Calculated properties

Task: estimate the r2SCAN result for ZnFeO2 [P4/mmm].
Answer: volume of the conventional unit cell (Z = 1) 39.33 Å³ and volume per atom 9.831 Å³

Task: estimate the PBEsol result for CsMg2Pb2As3 [Pmmm, #47].
Answer: volume of the conventional unit cell (Z = 1) 243.1 Å³

Task: estimate the r2SCAN result for Ba2HgO2Cl2 [C2/m].
Answer: volume of the conventional unit cell (Z = 2) 348.5 Å³

Task: estimate the PET-OMat-S (machine-learned potential) result for NbRh [P2/m, #10].
Answer: volume of the conventional unit cell 96.28 Å³, number of formula units Z 3 and volume per atom 16.05 Å³

Task: estimate the PBE+D3(BJ) result for ScAgBr4 [P2/m].
Answer: volume of the conventional unit cell 169.1 Å³ and number of atoms in the cell 6

Q: What does r²SCAN+rVV10 give for γ-TaON?
A: The volume of the conventional unit cell (24 atoms) is 321.1 Å³.

Q: What does PBEsol give for Cr2Pd3Pt5 [Pm, #6] (remark: not the ground state)?
A: The volume of the conventional unit cell is 143.6 Å³, the number of formula units Z is 1 and the volume per atom is 14.36 Å³.

Q: What does HSE06 give for Ti4CuTe8 [F-43m]?
A: The volume of the conventional unit cell is 1401 Å³ and the number of formula units Z is 4.

Task: estimate the r2SCAN result for Ti4WIn3 [P4/mmm, #123].
Answer: volume of the conventional unit cell (Z = 1) 146.5 Å³

Q: What does MACE-MPA-0+D3(BJ) (machine-learned potential) give for Hf3SnS7Se [P3m1]?
A: The volume of the conventional unit cell is 265.7 Å³ and the number of atoms in the cell is 12.

Task: estimate the r2SCAN result for Zr5Ga2C3 [R-3m].
Answer: volume of the conventional unit cell (hexagonal axes) 487.2 Å³, number of atoms in the cell 30 and volume per atom 16.24 Å³

Q: What does r²SCAN+U give for Ir2Mo3O12 [P213]?
A: The volume of the conventional unit cell (Z = 4) is 1192 Å³.